Simulation summary

HSE06+D3 run on indium sulfide (space group Cm, #8) finished: volume of the unit cell (10 atoms) = 231.9 Å³
WC run on Cd2PtAg (space group P4/mmm) finished: volume of the unit cell (4 atoms) = 69.16 Å³
r2SCAN run on silicon phosphide (space group P4₂/m, #84) finished: volume of the unit cell (24 atoms) = 586.8 Å³
r2SCAN run on β-hafnium molybdate finished: volume of the unit cell (44 atoms) = 568.0 Å³
PET-OMat-S (machine-learned potential) run on Ag₅AuHf₆ (space group Cmm2, #35) finished: volume of the unit cell = 470.7 Å³, number of formula units Z = 2
r2SCAN run on Ba₃CaO₉Sb₂ (space group P-3m1, #164) finished: volume of the unit cell (Z = 1) = 219.0 Å³, volume per atom = 14.60 Å³
r2SCAN run on Ca2FeRh4B4 (space group Fmmm) finished: volume of the unit cell = 583.0 Å³, number of formula units Z = 4
PBEsol run on Cu₂HgSSe₃Sn (space group Aem2, #39) finished: volume of the unit cell (32 atoms) = 751.2 Å³, volume per atom = 23.48 Å³
MACE-MPA-0+D3(BJ) (machine-learned potential) run on silicon disulfide (space group P4₂/nmc, #137) finished: volume of the unit cell = 122.1 Å³, number of atoms in the cell = 6, volume per atom = 20.35 Å³
r2SCAN run on Nd₃Te₄ (space group I4/mmm, #139) finished: volume of the unit cell = 505.7 Å³, number of formula units Z = 2
PET-OMAD-S (machine-learned potential) run on HfN₄Ti₃ (space group Pmmm, #47) finished: volume of the unit cell (8 atoms) = 79.11 Å³
r2SCAN run on Cr₂P₃Ti (space group Pm, #6) finished: volume of the unit cell (Z = 4) = 358.6 Å³
r2SCAN run on CoHf₂Rh (space group Fm-3m, #225) finished: volume of the unit cell = 267.2 Å³, number of atoms in the cell = 16, volume per atom = 16.70 Å³
PBEsol run on Hf2TiInC (space group P4/mmm) finished: volume of the unit cell (5 atoms) = 84.24 Å³
rev-vdW-DF2 run on germanium selenide (space group F-43m, #216) finished: volume of the unit cell (Z = 4) = 250.8 Å³, volume per atom = 31.35 Å³
r2SCAN run on AgCdInSe₃ (space group Cm, #8) finished: volume of the unit cell = 340.6 Å³, number of formula units Z = 2
PBEsol run on BaPb2Te2Se (space group Immm) finished: volume of the unit cell = 410.0 Å³, number of formula units Z = 2
r2SCAN run on Fe₄ScSn (space group F-43m, #216) finished: volume of the unit cell (Z = 4) = 358.1 Å³
r²SCAN+U run on NaFeO2 (space group Pna21) finished: volume of the unit cell (16 atoms) = 217.4 Å³
MACE-MPA-0 (machine-learned potential) run on ScGaO3 (space group Pm-3m) finished: volume of the unit cell = 69.73 Å³, number of formula units Z = 1
r2SCAN run on Fe2CoCu (space group Fm-3m) finished: volume of the unit cell (Z = 4) = 187.0 Å³
PBEsol run on AlAs₂In₂P (space group I-4m2, #119) finished: volume of the unit cell (12 atoms) = 304.7 Å³
GFN1-xTB (tight binding) run on AlGa₃O₆ (space group Cm, #8) finished: volume of the unit cell = 221.1 Å³, number of atoms in the cell = 20
r2SCAN run on Co₂Ni₅W₅ (space group C2/m, #12) finished: volume of the unit cell = 302.6 Å³, number of atoms in the cell = 24, volume per atom = 12.61 Å³
r²SCAN+rVV10 run on CsI₂K (space group Fd-3m, #227) finished: volume of the unit cell = 3159 Å³, number of formula units Z = 16
HSE06 run on K2NaLuF6 (space group I4/m) finished: volume of the unit cell (Z = 2) = 329.8 Å³, volume per atom = 16.49 Å³
vdW-DF-C09 run on C₂GeSi (space group P-6m2, #187) finished: volume of the unit cell = 58.92 Å³, number of formula units Z = 1
PBEsol run on La₂MgO₆Ti (space group P4/mmm, #123) finished: volume of the unit cell = 118.5 Å³, number of formula units Z = 1
PBEsol run on ZrMoNi2Ge4 (space group P4mm) finished: volume of the unit cell = 118.7 Å³, number of atoms in the cell = 8
MACE-MPA-0 (machine-learned potential) run on Al₂B₂GaN₅ (space group Cm, #8) finished: volume of the unit cell (Z = 2) = 175.0 Å³
r2SCAN run on Co₂La₂O₅ (space group C2/c, #15) finished: volume of the unit cell = 462.7 Å³, number of atoms in the cell = 36, volume per atom = 12.85 Å³
SevenNet-l3i5 (machine-learned potential) run on CHfNNb (space group P3m1, #156) finished: volume of the unit cell = 46.96 Å³, number of atoms in the cell = 4, volume per atom = 11.74 Å³